orthorhombic LaSi3 (space group Pmmn, no. 59) was studied in DFT-r2SCAN, where its volume of the conventional unit cell equals 157.2 Å³, its number of formula units Z equals 2 and its volume per atom equals 19.65 Å³.
rhombohedral magnesium sulphide (space group R3m, no. 160) was studied in PET-OMat-S (machine-learned potential), where its volume of the conventional unit cell (hexagonal axes, Z = 21) equals 969.8 Å³ and its volume per atom equals 23.09 Å³.
rhombohedral molybdenum disulphide was studied in GFN1-xTB (tight binding) (remark: doubtful: it relaxed to a cell whose proportions differ from the given one's by over 8%), where its volume of the conventional unit cell (hexagonal axes) equals 160.1 Å³ and its number of atoms in the cell equals 9.
Within DFT-r2SCAN, ZrCuSiAs-type LaMnAsO is found to have a volume of the conventional unit cell of 153.8 Å³ and a number of formula units Z of 2.
Sn2SeO3 (space group R-3m) was studied in DFT-r2SCAN, where its volume of the conventional unit cell (hexagonal axes) equals 615.8 Å³, its number of formula units Z equals 6 and its volume per atom equals 17.11 Å³.
Within DFT-PBE, rhombohedral NaLiTaNbS6 (space group R3, no. 146) is found to have a volume of the conventional unit cell (hexagonal axes) of 625.5 Å³, a number of formula units Z of 3 and a volume per atom of 20.85 Å³.
rhombohedral MgTi4Te8 (space group R-3m, no. 166) was studied in r2SCAN+rVV10, where its volume of the conventional unit cell (hexagonal axes) equals 1076 Å³ and its number of atoms in the cell equals 39.
monoclinic V2MoS6 (space group C2/m, no. 12) was studied in r2SCAN+D3(BJ), where its volume of the conventional unit cell equals 316.1 Å³ and its number of atoms in the cell equals 18.
Fe3Ni (space group P4/mmm) was studied in EAM (force field), where its volume of the conventional unit cell (4 atoms) equals 46.65 Å³.
Within r2SCAN+U, Fe2WO6 (space group P42/mnm) is found to have a volume of the conventional unit cell (18 atoms) of 193.1 Å³.
Within DFT-PBEsol, tetragonal IrRhPt10 (space group I4/mmm, no. 139) is found to have a volume of the conventional unit cell (Z = 2) of 355.7 Å³.
tetragonal Cd5STe4 (space group I-4, no. 82) was studied in r2SCAN+rVV10, where its volume of the conventional unit cell equals 648.5 Å³ and its number of formula units Z equals 2.
orthorhombic YNi4Si (space group Cmmm, no. 65) was studied in DFT (LDA), where its volume of the conventional unit cell (Z = 2) equals 153.2 Å³.
Within DFT-HSE06, WCu2Zn (space group P4/mmm) is found to have a volume of the conventional unit cell of 53.20 Å³, a number of atoms in the cell of 4 and a volume per atom of 13.30 Å³.
Within r2SCAN+rVV10, rhombohedral Ca2RhZn3 (space group R-3m, no. 166) is found to have a volume of the conventional unit cell (hexagonal axes, Z = 3) of 329.6 Å³.
hexagonal sodium diselenide (space group P-62m, no. 189) was studied in DFT (LDA) (remark: doubtful), where its volume of the conventional unit cell (12 atoms) equals 286.3 Å³.